Computed values

- YCoH4 (yttrium cobalt hydride) (Cmcm, No. 63): r2SCAN zz component of the Y electric-field-gradient tensor in its principal axis system 4.42 ×10²¹ V/m², η_Q(Y) 0.01, zz component of the Co electric-field-gradient tensor in its principal axis system 5.34 ×10²¹ V/m², η_Q(Co) 0.01, Co quadrupolar coupling magnitude 54.3 MHz, highest Co NQR frequency 11.6 MHz
- pyrochlore Ir2In2O7: r2SCAN zz component of the In electric-field-gradient tensor in its principal axis system -11.9 ×10²¹ V/m², η_Q(In) 0.00, In quadrupolar coupling magnitude 222 MHz, highest In NQR frequency 36.9 MHz
- TlFeSe2 (thallium iron selenide) (C2/m, No. 12): r2SCAN+rVV10 zz component of the Tl electric-field-gradient tensor in its principal axis system 5.60 ×10²¹ V/m², η_Q(Tl) 0.92, zz component of the Fe electric-field-gradient tensor in its principal axis system -1.79 ×10²¹ V/m², η_Q(Fe) 0.33
- La4PdAl12 (Im-3m): r2SCAN zz component of the La electric-field-gradient tensor in its principal axis system 5.21 ×10²¹ V/m², η_Q(La) 0.00, La quadrupolar coupling magnitude 26.0 MHz, highest La NQR frequency 5.56 MHz, zz component of the Pd electric-field-gradient tensor in its principal axis system 0.00 ×10²¹ V/m²
- La2TeS2 (P-3m1, No. 164): r2SCAN+rVV10 zz component of the S electric-field-gradient tensor in its principal axis system -0.62 ×10²¹ V/m², η_Q(S) 0.00, S quadrupolar coupling magnitude 1.03 MHz, highest S NQR frequency 0.517 MHz
- Fe2Rh2Pt5 (Fmmm): r2SCAN zz component of the Fe electric-field-gradient tensor in its principal axis system -1.29 ×10²¹ V/m², zz component of the Rh electric-field-gradient tensor in its principal axis system -1.27 ×10²¹ V/m²
- RaSiAs2 (I-42d, No. 122): r2SCAN+rVV10 zz component of the Ra electric-field-gradient tensor in its principal axis system 5.84 ×10²¹ V/m², η_Q(Ra) 0.00, zz component of the Si electric-field-gradient tensor in its principal axis system 2.08 ×10²¹ V/m², η_Q(Si) 0.00, zz component of the As electric-field-gradient tensor in its principal axis system 15.5 ×10²¹ V/m², η_Q(As) 0.75
- NdCdGa (P-62m): r2SCAN zz component of the Cd electric-field-gradient tensor in its principal axis system -3.58 ×10²¹ V/m², η_Q(Cd) 0.72
- BaSrHgAs2 (barium strontium mercury arsenide) (Cmc21, No. 36): r2SCAN+rVV10 zz component of the Ba electric-field-gradient tensor in its principal axis system 6.34 ×10²¹ V/m², η_Q(Ba) 0.35, Ba quadrupolar coupling magnitude 36.2 MHz, highest Ba NQR frequency 18.5 MHz, zz component of the Sr electric-field-gradient tensor in its principal axis system 2.11 ×10²¹ V/m², η_Q(Sr) 0.50
- Th2Al2C3 (thorium aluminum carbide) (Pnnm, No. 58): r2SCAN zz component of the Th electric-field-gradient tensor in its principal axis system -37.9 ×10²¹ V/m², η_Q(Th) 0.46, Th quadrupolar coupling magnitude 2851 MHz, highest Th NQR frequency 823 MHz, zz component of the Al electric-field-gradient tensor in its principal axis system -1.18 ×10²¹ V/m², η_Q(Al) 0.22
- La5Mg4Ga (P4/mmm): r2SCAN zz component of the Ga electric-field-gradient tensor in its principal axis system -3.51 ×10²¹ V/m², η_Q(Ga) 0.00, Ga quadrupolar coupling magnitude 14.5 MHz, highest Ga NQR frequency 7.26 MHz
- YMnInSe3 (Cmcm): r2SCAN+rVV10 zz component of the Y electric-field-gradient tensor in its principal axis system 3.65 ×10²¹ V/m², η_Q(Y) 0.28, zz component of the Mn electric-field-gradient tensor in its principal axis system -3.59 ×10²¹ V/m², η_Q(Mn) 0.11, Mn quadrupolar coupling magnitude 28.7 MHz, highest Mn NQR frequency 8.58 MHz
- Pd4Cu3Ge2 (C2/m): r2SCAN zz component of the Ge electric-field-gradient tensor in its principal axis system 5.81 ×10²¹ V/m², η_Q(Ge) 0.16, Ge quadrupolar coupling magnitude 27.6 MHz, highest Ge NQR frequency 4.58 MHz
- RhTiRuSe4 (rhodium titanium ruthenium selenide) (Cm, No. 8): r2SCAN zz component of the Ru electric-field-gradient tensor in its principal axis system 4.96 ×10²¹ V/m², η_Q(Ru) 0.41, Ru quadrupolar coupling magnitude 55.2 MHz, highest Ru NQR frequency 16.1 MHz
- ScMnNiP2 (scandium manganese nickel phosphide) (I-4m2, No. 119): r2SCAN zz component of the Sc electric-field-gradient tensor in its principal axis system -1.18 ×10²¹ V/m², η_Q(Sc) 0.00, Sc quadrupolar coupling magnitude 6.29 MHz, highest Sc NQR frequency 1.35 MHz, zz component of the Mn electric-field-gradient tensor in its principal axis system -1.59 ×10²¹ V/m², η_Q(Mn) 0.00
- tungsten bronze Nb5LaK2O15: r2SCAN zz component of the K electric-field-gradient tensor in its principal axis system 1.58 ×10²¹ V/m², η_Q(K) 0.51, K quadrupolar coupling magnitude 2.31 MHz, highest K NQR frequency 1.20 MHz, zz component of the La electric-field-gradient tensor in its principal axis system 1.08 ×10²¹ V/m², η_Q(La) 0.00
- ScHf3Te8 (scandium hafnium telluride) (R-3m, No. 166): r2SCAN+rVV10 zz component of the Sc electric-field-gradient tensor in its principal axis system -1.55 ×10²¹ V/m², η_Q(Sc) 0.01, Sc quadrupolar coupling magnitude 8.26 MHz, highest Sc NQR frequency 1.77 MHz, zz component of the Hf electric-field-gradient tensor in its principal axis system -9.60 ×10²¹ V/m², η_Q(Hf) 0.42
- SnZr4GeC2 (P-6m2, No. 187): r2SCAN zz component of the C electric-field-gradient tensor in its principal axis system 0.11 ×10²¹ V/m², η_Q(C) 0.00
- FeAl3Si2 (Pbcn): r2SCAN zz component of the Fe electric-field-gradient tensor in its principal axis system 0.97 ×10²¹ V/m², η_Q(Fe) 0.50, zz component of the Si electric-field-gradient tensor in its principal axis system 2.79 ×10²¹ V/m², η_Q(Si) 0.22
- TiMo2Ge6 (titanium molybdenum germanide) (C222, No. 21): r2SCAN zz component of the Ti electric-field-gradient tensor in its principal axis system -1.57 ×10²¹ V/m², η_Q(Ti) 0.20, Ti quadrupolar coupling magnitude 9.40 MHz, highest Ti NQR frequency 2.01 MHz, zz component of the Mo electric-field-gradient tensor in its principal axis system 1.14 ×10²¹ V/m², η_Q(Mo) 0.95
- K3TmY2S6 (potassium thulium yttrium sulfide) (C2/m, No. 12): r2SCAN+rVV10 zz component of the Y electric-field-gradient tensor in its principal axis system 2.05 ×10²¹ V/m², η_Q(Y) 0.00
- Ca2AgGe (calcium silver germanide) (P4/mmm, No. 123): r2SCAN zz component of the Ca electric-field-gradient tensor in its principal axis system -1.31 ×10²¹ V/m², η_Q(Ca) 0.08, Ca quadrupolar coupling magnitude 1.30 MHz, highest Ca NQR frequency 0.277 MHz, zz component of the Ag electric-field-gradient tensor in its principal axis system -5.19 ×10²¹ V/m², η_Q(Ag) 0.00
- Sc6Sn2O (scandium tin oxide) (P-3m1, No. 164): r2SCAN zz component of the Sc electric-field-gradient tensor in its principal axis system -1.77 ×10²¹ V/m², η_Q(Sc) 0.72, Sc quadrupolar coupling magnitude 9.41 MHz, highest Sc NQR frequency 1.90 MHz, zz component of the Sn electric-field-gradient tensor in its principal axis system 1.43 ×10²¹ V/m², η_Q(Sn) 0.00
- Mg2MnPd5 (Pbam): r2SCAN zz component of the Mg electric-field-gradient tensor in its principal axis system 0.17 ×10²¹ V/m², η_Q(Mg) 0.96, Mg quadrupolar coupling magnitude 0.795 MHz, highest Mg NQR frequency 0.212 MHz, zz component of the Mn electric-field-gradient tensor in its principal axis system 1.77 ×10²¹ V/m², η_Q(Mn) 0.23
- Sr2PtAu3Ge4 (P-4m2): r2SCAN zz component of the Sr electric-field-gradient tensor in its principal axis system 0.85 ×10²¹ V/m², η_Q(Sr) 0.88, Sr quadrupolar coupling magnitude 6.26 MHz, highest Sr NQR frequency 0.974 MHz
- Cs2TlTaO4 (cesium thallium tantalum oxide) (Imm2, No. 44): r2SCAN zz component of the Cs electric-field-gradient tensor in its principal axis system 8.91 ×10²¹ V/m², η_Q(Cs) 0.62, Cs quadrupolar coupling magnitude 0.739 MHz, highest Cs NQR frequency 0.152 MHz, zz component of the Tl electric-field-gradient tensor in its principal axis system -23.3 ×10²¹ V/m², η_Q(Tl) 0.82
- MnNiPtZn intermetallic (I-4m2, No. 119): r2SCAN zz component of the Mn electric-field-gradient tensor in its principal axis system -1.80 ×10²¹ V/m², η_Q(Mn) 0.00, Mn quadrupolar coupling magnitude 14.3 MHz, highest Mn NQR frequency 4.30 MHz, zz component of the Ni electric-field-gradient tensor in its principal axis system 2.44 ×10²¹ V/m², η_Q(Ni) 0.00
- BaHo2O4 (Pnma): r2SCAN zz component of the Ba electric-field-gradient tensor in its principal axis system -10.7 ×10²¹ V/m², η_Q(Ba) 0.39, Ba quadrupolar coupling magnitude 60.9 MHz, highest Ba NQR frequency 31.2 MHz
- C6H4INS2 (P212121, No. 19): r2SCAN+rVV10 zz component of the N electric-field-gradient tensor in its principal axis system -7.56 ×10²¹ V/m², η_Q(N) 0.58, N quadrupolar coupling magnitude 3.74 MHz, highest N NQR frequency 3.34 MHz, zz component of the I electric-field-gradient tensor in its principal axis system 20.6 ×10²¹ V/m², η_Q(I) 0.42
- ScCu4Ga2 intermetallic (R-3m, No. 166): r2SCAN zz component of the Sc electric-field-gradient tensor in its principal axis system -1.73 ×10²¹ V/m², η_Q(Sc) 0.00, Sc quadrupolar coupling magnitude 9.19 MHz, highest Sc NQR frequency 1.97 MHz, zz component of the Ga electric-field-gradient tensor in its principal axis system 1.36 ×10²¹ V/m², η_Q(Ga) 0.00
- MgSn4 (P21/c): r2SCAN zz component of the Mg electric-field-gradient tensor in its principal axis system 2.14 ×10²¹ V/m², η_Q(Mg) 0.42, Mg quadrupolar coupling magnitude 10.3 MHz, highest Mg NQR frequency 2.99 MHz
- YNi3Be2 intermetallic (P6/mmm, No. 191): r2SCAN zz component of the Be electric-field-gradient tensor in its principal axis system -0.31 ×10²¹ V/m², η_Q(Be) 0.00, Be quadrupolar coupling magnitude 0.399 MHz, highest Be NQR frequency 0.200 MHz